Computed values

Mg3ZnN in Pm-3m (temperature: 300) was studied in self-consistent phonons (a learned potential corrected by r2SCAN, on DFT's structure as the potential relaxed it when warm), where its lowest static phonon frequency in the supercell at 300 K (SCPH, r2SCAN-corrected potential) equals 76 1/cm, its static frequency of the softest cell-doubling mode at 300 K (SCPH, r2SCAN-corrected potential) equals 85 1/cm, its static-limit frequency of the softest q = 0 optical phonon at 300 K from SCPH with a machine-learned force field corrected to r²SCAN equals 146 1/cm, its anharmonicity score σ^A with quantum zero-point fluctuations at 300 K from SCPH using an r2SCAN-corrected machine-learned potential equals 0.24, its mean atomic volume at 300 K by SCPH with an r²SCAN-corrected machine-learned force field equals 15.59 Å³ per atom and its SCPH lattice vibrational free energy at 300 K (r2SCAN-corrected machine-learned force field) equals 9.2 meV per atom. Sc2SnP in P63/mmc (temperature: 300) was studied in self-consistent phonons (a learned potential corrected by r2SCAN, on DFT's structure as the potential relaxed it when warm), where its lowest static phonon frequency in the supercell at 300 K (SCPH, r2SCAN-corrected potential) equals 28 1/cm, its static frequency of the softest cell-doubling mode at 300 K (SCPH, r2SCAN-corrected potential) equals 38 1/cm, its static-limit frequency of the softest q = 0 optical phonon at 300 K from SCPH with a machine-learned force field corrected to r²SCAN equals 61 1/cm, its anharmonicity score σ^A with quantum zero-point fluctuations at 300 K from SCPH using an r2SCAN-corrected machine-learned potential equals 0.24, its mean atomic volume at 300 K by SCPH with an r²SCAN-corrected machine-learned force field equals 21.97 Å³ per atom and its SCPH lattice vibrational free energy at 300 K (r2SCAN-corrected machine-learned force field) equals -11.1 meV per atom.